Simulation summary

intermetallic AgAl (space group Pmmn, #59) by EAM (force field) (remark: doubtful: it relaxed to a cell whose proportions differ from the given one's by over 8%) -> unit cell volume (4 atoms) 66.77 Å³, volume per atom 16.69 Å³
Mg2In3Sn4 (space group C2/m) by r2SCAN meta-GGA -> unit cell volume (18 atoms) 480.2 Å³, volume per atom 26.68 Å³
VW2NbO8 (space group Pmmm) by r2SCAN meta-GGA (remark: doubtful) -> unit cell volume (Z = 1) 131.8 Å³
LaNi₂P₂ (lanthanum nickel phosphide) (space group I4/mmm, #139) by GGA-PBEsol -> unit cell volume (Z = 2) 149.1 Å³
intermetallic PbGa₂ (space group I4/mmm, #139) by GGA-PBEsol -> unit cell volume 133.3 Å³, number of formula units Z 2
InGaTe₂ (indium gallium telluride) (space group P6̄m2, #187) by r2SCAN+D3(BJ) -> unit cell volume 265.3 Å³, number of formula units Z 2, volume per atom 33.16 Å³
NdCuIn3 (space group I4mm) by HSE12 -> unit cell volume (10 atoms) 233.3 Å³, volume per atom 23.33 Å³
KLi₂F₃ (potassium lithium fluoride) (space group Immm, #71) by PET-MAD-S 1.6+D3(BJ) (machine-learned potential) -> unit cell volume (12 atoms) 133.9 Å³
HgF (space group I4/mmm) by GGA-PBE -> unit cell volume 165.4 Å³, number of atoms in the cell 8
intermetallic Cu₄Al₃ (space group R3̄m, #166) by MACE-MPA-0 (machine-learned potential) -> unit cell volume (hexagonal axes) 289.0 Å³, number of atoms in the cell 21
YTaGe₂ (yttrium tantalum germanide) (space group Pmc2₁, #26) by GGA-PBEsol -> unit cell volume 148.4 Å³, number of formula units Z 2, volume per atom 18.55 Å³
Li₂CaCd₂Te₄ (lithium calcium cadmium telluride) (space group C2/m, #12) by r2SCAN meta-GGA -> unit cell volume (Z = 2) 564.2 Å³
intermetallic ScHfAl₄ (space group F4̄3m, #216) by AM05 -> unit cell volume (Z = 4) 415.5 Å³, volume per atom 17.31 Å³
TiRe₂B₄ (titanium rhenium boride) (space group Immm, #71) by r2SCAN meta-GGA -> unit cell volume (Z = 2) 129.9 Å³
In8Sn (space group I4/mmm) by r2SCAN meta-GGA -> unit cell volume (Z = 2) 477.2 Å³
RbNa₂Fe₃P₄O₁₄Cl (space group C2/c, #15) by r2SCAN+U -> unit cell volume 1300 Å³, number of atoms in the cell 100
AgHf₂Se₄ (silver hafnium selenide) (space group Fd3̄m, #227) by r2SCAN+rVV10 -> unit cell volume 1362 Å³, number of formula units Z 8, volume per atom 24.32 Å³
LaGeSi (space group Immm, #71) by r2SCAN meta-GGA -> unit cell volume 277.4 Å³, number of atoms in the cell 12
CaLaN₄ (calcium lanthanum nitride) (space group I4₁/amd, #141) by r2SCAN meta-GGA -> unit cell volume 329.3 Å³, number of atoms in the cell 24
NbMo5PtIr (space group Pmm2) by PET-MAD-S 1.6 (machine-learned potential) -> unit cell volume 125.7 Å³, number of formula units Z 1
shandite-type Sn₂Ni₃S₂ (space group R3̄m, #166) by r2SCAN meta-GGA -> unit cell volume (hexagonal axes, 21 atoms) 342.3 Å³
Cs₂AgRhCl₆ (cesium silver rhodium chloride) (space group P3̄m1, #164) by GGA-PBEsol -> unit cell volume (Z = 1) 285.8 Å³, volume per atom 28.58 Å³
intermetallic Ti₃Fe₂Al (space group P4/mmm, #123) by r2SCAN meta-GGA -> unit cell volume (6 atoms) 82.75 Å³
intermetallic Mg₃Sc₂Os (space group P4/mmm, #123) by MACE-MPA-0 (machine-learned potential) -> unit cell volume (6 atoms) 128.9 Å³
FeGeO3 (space group Pmma) by r2SCAN+rVV10 (remark: doubtful: two programs disagree under rVV10) -> unit cell volume (10 atoms) 115.2 Å³, volume per atom 11.52 Å³
Sr₂AlGe₃ (strontium aluminum germanide) (space group P3m1, #156) by r2SCAN meta-GGA -> unit cell volume (6 atoms) 153.8 Å³
Li₂MnO₆H₆ (space group R3, #146) by r2SCAN+rVV10 -> unit cell volume (hexagonal axes, 45 atoms) 310.9 Å³
Li3AgTe2 (space group Ia-3) by r2SCAN meta-GGA -> unit cell volume (Z = 16) 2241 Å³
cubic ScPb2TaO6 (space group Fm-3m) by MACE-MPA-0 (machine-learned potential) -> unit cell volume 554.3 Å³, number of formula units Z 4
AsPS₃ (space group Ima2, #46) by r2SCAN+rVV10 -> unit cell volume (Z = 4) 679.2 Å³
VNbO₄ (vanadium niobium oxide) (space group P2₁/c, #14) by PET-OMat-S (machine-learned potential) -> unit cell volume (Z = 2) 140.2 Å³, volume per atom 11.69 Å³
Ru₂SrGeAs (space group I4mm, #107) by GGA-PBEsol (remark: doubtful: it relaxed to a cell whose proportions differ from the given one's by over 8%) -> unit cell volume (10 atoms) 186.5 Å³